Calculated properties

1. SrMg₂BiSb [P3m1, #156]: r2SCAN and r2SCAN+rVV10 (remark: signs depend on the cell's orientation) ionic part of the EO coefficient r33 0.07 pm/V, ionic part of the EO coefficient r13 -0.37 pm/V, ionic part of the EO coefficient r22 -0.03 pm/V, ionic part of the EO coefficient r51 -0.05 pm/V
2. Rb2ZnH4 [Pnma], electrons: HSE06 with spin–orbit coupling thermoelectric power at 600 K and a carrier density of 1e+18 cm⁻³ -659 μV/K, thermoelectric power at 600 K and a carrier density of 1e+19 cm⁻³ -461 μV/K, thermoelectric power at 600 K and a carrier density of 1e+20 cm⁻³ -266 μV/K, thermoelectric power at 600 K and a carrier density of 1e+21 cm⁻³ -87 μV/K
3. Dy₃NiAlS₇ [P6₃, #173], at T = 300 K: r²SCAN cubic anharmonicity of the forces at classical thermal amplitudes as a percentage of the harmonic term 18, percent of heat-carrying phonon scattering due to four-phonon processes 6, coherence contribution to lattice thermal conductivity in percent 11
4. zincblende CuBr: PBEsol, with the gap widened to HSE06's ion-clamped dielectric constant (Eg increased to the HSE06 value) 4.8, ε_static (Eg widened to the HSE06 value) 7.2